Simulation summary

1. Y2Pt4Zn3Ga [P-4m2]: r²SCAN Y 4d partial density of states at the Fermi level per eV per Y atom 0.74, Pt 5d partial density of states at the Fermi level per eV per Pt atom 0.22, Zn 3d partial density of states at the Fermi level per eV per Zn atom 0.015, Ga 4s partial density of states at the Fermi level per eV per Ga atom 0.088, Ga 4p partial density of states at the Fermi level per eV per Ga atom 0.59
2. YRhZn11 [C2/m]: r²SCAN Y 4d partial density of states at the Fermi level per eV per Y atom 0.97, Rh 4d partial density of states at the Fermi level per eV per Rh atom 0.57, Zn 3d partial density of states at the Fermi level per eV per Zn atom 0.009
3. NbVPd14 [P4/mmm]: r²SCAN Nb 4d partial density of states at the Fermi level per eV per Nb atom 0.65, V 3d partial density of states at the Fermi level per eV per V atom 1.39, Pd 4d partial density of states at the Fermi level per eV per Pd atom 0.78
4. La2FeSn4 [Amm2]: r²SCAN La 5d partial density of states at the Fermi level per eV per La atom 0.47, La 4f partial density of states at the Fermi level per eV per La atom 0.076, Fe 3d partial density of states at the Fermi level per eV per Fe atom 0.91, Sn 5s partial density of states at the Fermi level per eV per Sn atom 0.028, Sn 5p partial density of states at the Fermi level per eV per Sn atom 0.22
5. Zr2GeSiTe2 [P-4m2]: r2SCAN+rVV10 Zr 4d partial density of states at the Fermi level per eV per Zr atom 0.33, Ge 4s partial density of states at the Fermi level per eV per Ge atom 0.019, Ge 4p partial density of states at the Fermi level per eV per Ge atom 0.11, Si 3p partial density of states at the Fermi level per eV per Si atom 0.12, Te 5s partial density of states at the Fermi level per eV per Te atom 0.006, Te 5p partial density of states at the Fermi level per eV per Te atom 0.093
6. YbFe2Al10 [Cmcm]: r²SCAN Yb 5d partial density of states at the Fermi level per eV per Yb atom 0.28, Yb 4f partial density of states at the Fermi level per eV per Yb atom 0.90, Fe 3d partial density of states at the Fermi level per eV per Fe atom 0.78, Al 3p partial density of states at the Fermi level per eV per Al atom 0.16
7. HfNi3 [R-3m]: r²SCAN Hf 5d partial density of states at the Fermi level per eV per Hf atom 0.12, Ni 3d partial density of states at the Fermi level per eV per Ni atom 0.21
8. Ba2MnAu3Sb4 [P-4m2]: r2SCAN+rVV10 Ba 5d partial density of states at the Fermi level per eV per Ba atom 0.089, Mn 3d partial density of states at the Fermi level per eV per Mn atom 0.086, Au 5d partial density of states at the Fermi level per eV per Au atom 0.048, Sb 5s partial density of states at the Fermi level per eV per Sb atom 0.023, Sb 5p partial density of states at the Fermi level per eV per Sb atom 0.18